Calculated properties

SrGa [#62]; r²SCAN; interband ε2 at 0.5 eV: 33; interband ε2 at 0.75 eV: 17; interband ε2 at 1 eV: 15; interband ε2 at 1.25 eV: 17; interband ε2 at 1.5 eV: 17; interband ε2 at 2 eV: 15
Ti2MoZn [#123]; r²SCAN; interband ε2 at 0.5 eV: 74; interband ε2 at 0.75 eV: 31; interband ε2 at 1 eV: 21; interband ε2 at 1.25 eV: 20; interband ε2 at 1.5 eV: 24; interband ε2 at 2 eV: 22
Mg5AgSn4 [#123]; r²SCAN; interband ε2 at 0.5 eV: 94; interband ε2 at 0.75 eV: 39; interband ε2 at 1 eV: 22; interband ε2 at 1.25 eV: 27; interband ε2 at 1.5 eV: 25; interband ε2 at 2 eV: 16
Pt5In [#12]; r²SCAN; interband ε2 at 0.5 eV: 110; interband ε2 at 0.75 eV: 64; interband ε2 at 1 eV: 52; interband ε2 at 1.25 eV: 41; interband ε2 at 1.5 eV: 30; interband ε2 at 2 eV: 19
PuSe2 [#129]; r²SCAN; interband ε2 at 3 eV: 4.4; interband ε2 at 5 eV: 7.8
Ba6SbS2Cl3 [#12]; r2SCAN+rVV10; interband ε2 at 0.5 eV: 2.7; interband ε2 at 0.75 eV: 1.3; interband ε2 at 1 eV: 0.69; interband ε2 at 1.25 eV: 0.35; interband ε2 at 1.5 eV: 0.31; interband ε2 at 2 eV: 0.53
Ni2Zn [P-3m1]; r²SCAN; interband ε2 at 0.5 eV: 79; interband ε2 at 0.75 eV: 69; interband ε2 at 1 eV: 46; interband ε2 at 1.25 eV: 39; interband ε2 at 1.5 eV: 28; interband ε2 at 2 eV: 19
ScNiSn [Pnma]; r²SCAN; interband ε2 at 3 eV: 12; interband ε2 at 5 eV: 8.6
Ta3Ga [#63]; r²SCAN; interband ε2 at 0.5 eV: 71; interband ε2 at 0.75 eV: 52; interband ε2 at 1 eV: 45; interband ε2 at 1.25 eV: 38; interband ε2 at 1.5 eV: 31; interband ε2 at 2 eV: 27
SnTeI6 [C2/m]; r2SCAN+rVV10; interband ε2 at 3 eV: 12; interband ε2 at 5 eV: 4.9
NbPt3Zn2 [#123]; r²SCAN; interband ε2 at 3 eV: 11; interband ε2 at 5 eV: 9.2
Ag2ZnGa [#44]; r²SCAN; interband ε2 at 3 eV: 8.8; interband ε2 at 5 eV: 3.5
ordered Cu2In0.5Al0.5 [#216]; r²SCAN; interband ε2 at 0.5 eV: 44; interband ε2 at 0.75 eV: 23; interband ε2 at 1 eV: 18; interband ε2 at 1.25 eV: 27; interband ε2 at 1.5 eV: 64; interband ε2 at 2 eV: 28
ScRh2Zn [#123]; r²SCAN; interband ε2 at 0.5 eV: 37; interband ε2 at 0.75 eV: 29; interband ε2 at 1 eV: 20; interband ε2 at 1.25 eV: 16; interband ε2 at 1.5 eV: 18; interband ε2 at 2 eV: 17
Ag6GeO4(SO4) [#141]; r²SCAN; interband ε2 at 3 eV: 2.7; interband ε2 at 5 eV: 2.9
Ti5VCo4 [#123]; r²SCAN; interband ε2 at 0.5 eV: 67; interband ε2 at 0.75 eV: 38; interband ε2 at 1 eV: 21; interband ε2 at 1.25 eV: 20; interband ε2 at 1.5 eV: 21; interband ε2 at 2 eV: 20
V3Rh [#223]; r²SCAN; interband ε2 at 3 eV: 17; interband ε2 at 5 eV: 10
Sr2Au4Sn3Ge [#115]; r²SCAN; interband ε2 at 0.5 eV: 80; interband ε2 at 0.75 eV: 46; interband ε2 at 1 eV: 28; interband ε2 at 1.25 eV: 22; interband ε2 at 1.5 eV: 17; interband ε2 at 2 eV: 14
HfNiRhSn [#216]; r²SCAN; interband ε2 at 0.5 eV: 33; interband ε2 at 0.75 eV: 25; interband ε2 at 1 eV: 21; interband ε2 at 1.25 eV: 19; interband ε2 at 1.5 eV: 13; interband ε2 at 2 eV: 16
La3Ga [#221]; r²SCAN; interband ε2 at 3 eV: 9.0; interband ε2 at 5 eV: 6.3
Sc2MgZrRh4 [#166]; r²SCAN; interband ε2 at 0.5 eV: 89; interband ε2 at 0.75 eV: 49; interband ε2 at 1 eV: 39; interband ε2 at 1.25 eV: 31; interband ε2 at 1.5 eV: 21; interband ε2 at 2 eV: 11
ScZr8 [I4/mmm]; r²SCAN; interband ε2 at 0.5 eV: 54; interband ε2 at 0.75 eV: 36; interband ε2 at 1 eV: 37; interband ε2 at 1.25 eV: 30; interband ε2 at 1.5 eV: 24; interband ε2 at 2 eV: 17
Mg2Pt2Sn [#71]; r²SCAN; interband ε2 at 0.5 eV: 31; interband ε2 at 0.75 eV: 23; interband ε2 at 1 eV: 9.7; interband ε2 at 1.25 eV: 6.4; interband ε2 at 1.5 eV: 9.8; interband ε2 at 2 eV: 7.4
Pd2Bi [#36]; r²SCAN; interband ε2 at 3 eV: 10; interband ε2 at 5 eV: 7.6
Ta2FeAl3 [P63/mmc]; r²SCAN; interband ε2 at 0.5 eV: 63; interband ε2 at 0.75 eV: 47; interband ε2 at 1 eV: 36; interband ε2 at 1.25 eV: 35; interband ε2 at 1.5 eV: 25; interband ε2 at 2 eV: 22
BaPd3AsP [Cmcm]; r²SCAN; interband ε2 at 3 eV: 9.8; interband ε2 at 5 eV: 6.3
Cu3Si [Pmm2]; r²SCAN; interband ε2 at 3 eV: 12; interband ε2 at 5 eV: 7.5
Sr3Ge5 [#189]; r²SCAN; interband ε2 at 3 eV: 11; interband ε2 at 5 eV: 6.5
La2IrGa2 [C2/m]; r²SCAN; interband ε2 at 0.5 eV: 72; interband ε2 at 0.75 eV: 45; interband ε2 at 1 eV: 34; interband ε2 at 1.25 eV: 27; interband ε2 at 1.5 eV: 23; interband ε2 at 2 eV: 14
Rh5ZnGa6 [#71]; r²SCAN; interband ε2 at 0.5 eV: 68; interband ε2 at 0.75 eV: 32; interband ε2 at 1 eV: 28; interband ε2 at 1.25 eV: 18; interband ε2 at 1.5 eV: 15; interband ε2 at 2 eV: 12
ScIr6Ga5 [Cmmm]; r²SCAN; interband ε2 at 3 eV: 15; interband ε2 at 5 eV: 9.9
La4RhPtTe2 [P2/m]; r2SCAN+rVV10; interband ε2 at 0.5 eV: 20; interband ε2 at 0.75 eV: 15; interband ε2 at 1 eV: 12; interband ε2 at 1.25 eV: 10; interband ε2 at 1.5 eV: 8.2; interband ε2 at 2 eV: 5.1